Computed values

According to PET-MAD-S 1.6 (machine-learned potential), Ga2 S2 Te1 (space group Cc, no. 9) (-1.5% uniaxial strain parallel to [100]) has a lowest optical phonon at the zone centre (negative if imaginary) of 56.35 cm⁻¹.
At the HSE06 level, Ag1 Ge1 P1 (space group R3m, no. 160) shows a lowest optical phonon at the zone centre (negative if imaginary) of 69.33 cm⁻¹.
According to HSE06, Cr1 Mo1 V2 (space group F-43m, no. 216) (biaxially strained by +3% in the (001) plane, cell otherwise fixed) has a lowest optical phonon at the zone centre (negative if imaginary) of 219.8 cm⁻¹.
According to MACE-MPA-0 (machine-learned potential), Al1 Ba1 O8 Sb2 (space group P-3m1, no. 164) has a lowest optical phonon at the zone centre (negative if imaginary) of -96.24 cm⁻¹.
According to PET-MAD-S 1.6 (machine-learned potential), Au1 Ga3 Mg3 Pt2 (space group P-62m, no. 189) (remark: doubtful: it relaxed to a cell whose proportions differ from the given one's by over 8%) has a lowest optical phonon at the zone centre (negative if imaginary) of 50.94 cm⁻¹.
According to r2SCAN+D3(BJ), Cd1 In2 O6 Sn1 (space group R3, no. 146) has a lowest optical phonon at the zone centre (negative if imaginary) of 107.7 cm⁻¹, a mean electronic relative permittivity of 4.411 and a long-wavelength refractive index (mean over directions) of 2.100.
At the BEEF-vdW level, Ag1 Al3 (space group Pmmm, no. 47) shows a lowest optical phonon at the zone centre (negative if imaginary) of 89.26 cm⁻¹.
At the PBEsol level, In5NP2As2 (space group R3m) (-2.4% biaxial strain in the (0001) plane) shows a lowest optical phonon at the zone centre (negative if imaginary) of 29.56 cm⁻¹.
At the PBEsol level, Cs2Ca2AsBi (space group P4mm) shows a lowest optical phonon at the zone centre (negative if imaginary) of 35.65 cm⁻¹.
At the r²SCAN level, Ga1 K1 Se2 (space group C2/c, no. 15) shows a lowest optical phonon at the zone centre (negative if imaginary) of 22.81 cm⁻¹, a mean electronic relative permittivity of 4.233 and a long-wavelength refractive index (mean over directions) of 2.057.
According to r²SCAN, Al1 B4 P5 (space group R3m, no. 160) has a lowest optical phonon at the zone centre (negative if imaginary) of 103.8 cm⁻¹.
According to PBEsol, Ag1 I2 Tl1 (space group I4/mcm, no. 140) has a lowest optical phonon at the zone centre (negative if imaginary) of 19.92 cm⁻¹.
In experiments on unstrained ZnSe (F-43m), the refractive index is 2.41 (infrared). In experiments on unstrained ZnSe (cubic, F-43m), the electronic permittivity is 5.9. According to r²SCAN, 2H-zinc(II) selenide (biaxially strained by -4.5% in the (10-10) plane, cell otherwise fixed) has a lowest optical phonon at the zone centre (negative if imaginary) of 42.23 cm⁻¹, a mean electronic relative permittivity of 6.274 and a long-wavelength refractive index (mean over directions) of 2.505.
According to Stillinger-Weber (force field), Cd1 Hg5 S2 Se4 (space group P1, no. 1) (+0.5% isotropic strain within the (001) plane) has a lowest optical phonon at the zone centre (negative if imaginary) of 51.43 cm⁻¹.
According to LDA, Ag2 Sr1 Y1 (space group Fm-3m, no. 225) has a lowest optical phonon at the zone centre (negative if imaginary) of 64.14 cm⁻¹.
At the PBEsol level, Cd2La2Sb2N (space group I4/mmm) shows a lowest optical phonon at the zone centre (negative if imaginary) of 44.37 cm⁻¹.
According to PBEsol, Ca1 O4 Ru1 (space group I4<sub>1</sub>/a, no. 88) has a lowest optical phonon at the zone centre (negative if imaginary) of 41.90 cm⁻¹.
According to PBEsol, NbAuAl2 (space group P4/mmm) has a lowest optical phonon at the zone centre (negative if imaginary) of 84.97 cm⁻¹.
At the EAM (force field) level, Co2 Cu5 (space group R-3m, no. 166) shows a lowest optical phonon at the zone centre (negative if imaginary) of 47.66 cm⁻¹.
According to rigid-ion Morse (force field), Zn2GeO4 (space group R-3) (-2% uniaxial strain along [0001]) has a lowest optical phonon at the zone centre (negative if imaginary) of 72.44 cm⁻¹.
At the HSE12s level, Cu3 Ni1 (space group Pm-3m, no. 221) shows a lowest optical phonon at the zone centre (negative if imaginary) of 165.1 cm⁻¹.
At the r²SCAN level, Ag1 F6 Na1 (space group R-3m, no. 166) (pressurized to 1.5 GPa) shows a lowest optical phonon at the zone centre (negative if imaginary) of -69.66 cm⁻¹, a mean electronic relative permittivity of 3.554 and a long-wavelength refractive index (mean over directions) of 1.885.
According to LDA, ScGa2 (space group P6/mmm) has a lowest optical phonon at the zone centre (negative if imaginary) of 56.58 cm⁻¹.
According to PET-MAD-S 1.6 (machine-learned potential), ZrGeO4 (space group I41/amd) has a lowest optical phonon at the zone centre (negative if imaginary) of 110.6 cm⁻¹, a mean lattice thermal conductivity at 300 K of 16.22 W/(m K), a lattice thermal conductivity across the c axis at 300 K of 14.68 W/(m K), a lattice thermal conductivity along the c axis at 300 K of 19.30 W/(m K) and a mean lattice thermal conductivity at 300 K with a single isotope of each element of 16.55 W/(m K).
At the r²SCAN level, Cd1 Hg3 Rh2 (space group Cmmm, no. 65) shows a lowest optical phonon at the zone centre (negative if imaginary) of 57.46 cm⁻¹.
According to HSE06, Al1 Hf1 Li1 Pt1 (space group F-43m, no. 216) has a lowest optical phonon at the zone centre (negative if imaginary) of 156.2 cm⁻¹.
According to r²SCAN, Be1 Ca3 N2 O1 (space group P4/mmm, no. 123) has a lowest optical phonon at the zone centre (negative if imaginary) of 125.5 cm⁻¹, a mean lattice thermal conductivity at 300 K of 12.09 W/(m K), a lattice thermal conductivity across the c axis at 300 K of 14.46 W/(m K), a lattice thermal conductivity along the c axis at 300 K of 7.362 W/(m K) and a mean lattice thermal conductivity at 300 K with a single isotope of each element of 12.33 W/(m K).
At the PBEsol level, Au1 C1 Nb2 (space group P6<sub>3</sub>/mmc, no. 194) shows a lowest optical phonon at the zone centre (negative if imaginary) of 58.24 cm⁻¹, a resistivity from phonons at 300 K (in the basal plane) of 16.32 μΩ cm, a resistivity from phonons at 300 K (along c) of 17.00 μΩ cm, an electron-phonon coupling constant λ of 0.405 and an electrons' mean free path at 300 K of 6.753 nm.
According to HSE03, Hf1 Zr2 (space group P6/mmm, no. 191) (-0.5% isotropic strain within the (0001) plane) has a lowest optical phonon at the zone centre (negative if imaginary) of 109.7 cm⁻¹.
According to BEEF-vdW, Al2 Mo1 Pt3 (space group P4/mmm, no. 123) (at the lattice parameters of MoRh<sub>3</sub>Al<sub>2</sub>) has a lowest optical phonon at the zone centre (negative if imaginary) of 71.32 cm⁻¹.
According to PBEsol, Al2 As3 In1 (space group I-4m2, no. 119) (at the lattice parameters of InAl<sub>2</sub>P<sub>3</sub>) has a lowest optical phonon at the zone centre (negative if imaginary) of 41.86 cm⁻¹.
According to HSE06, Fe1 O3 Sc1 (space group Amm2, no. 38) (at the lattice parameters of TiFeO<sub>3</sub>) has a lowest optical phonon at the zone centre (negative if imaginary) of 169.7 cm⁻¹.